Simulation summary

According to BEEF-vdW, Mn3 Nb2 V1 (I4/mmm, tetragonal) has an electronic density of states near the Fermi level (within about 0.4 eV) of 0.555 states/eV per atom.

According to DFT-r2SCAN, Ba2 Si6 Sr1 (R-3, rhombohedral) has an electronic density of states near the Fermi level (within about 0.4 eV) of 0.243 states/eV per atom, an isotropic shear modulus μ (Hill approximation) of 39.23 GPa, a Hill Young's modulus E_H of 95.54 GPa, a largest normal-mode wavenumber at the simulation cell's Brillouin-zone center of 406.4 cm^-1, a ΔH_mix relative to BaSi2 (P-3m1) and SrSi2 (P-3m1) of 6.116 meV per atom and a Poisson's ratio ν_H in the Hill approximation of 0.218.

At the MS-PBEl level, In2 Te1 (C2/m, monoclinic) shows an electronic density of states near the Fermi level (within about 0.4 eV) of 0.408 states/eV per atom.

According to rMS-RPBEl, Zr substituting for Ca in CaMgLa2 (P4/mmm) (1 in 8) has an electronic density of states near the Fermi level (within about 0.4 eV) of 1.226 states/eV per atom.

At the r2SCAN+SOC level, Li substituting for Ag in Ca2AgAl7 (P-4m2) (1 in 4) shows an electronic density of states near the Fermi level (within about 0.4 eV) of 0.241 states/eV per atom.

At the DFT-r2SCAN level, Cr3Rh13 (Amm2) (at 4 GPa) (remark: doubtful) shows an electronic density of states near the Fermi level (within about 0.4 eV) of 1.077 states/eV per atom, a spin polarization ratio near the Fermi energy of 14.21 % and a highest spin magnetic moment among all atomic sites of 2.726 μ_B.

According to DFT-PBEsol, Cd3In2GaBi3S3 (Cm) has an electronic density of states near the Fermi level (within about 0.4 eV) of 0.101 states/eV per atom.

According to HISS, Au2 Rh1 Y1 (I-4m2, tetragonal) has an electronic density of states near the Fermi level (within about 0.4 eV) of 0.282 states/eV per atom.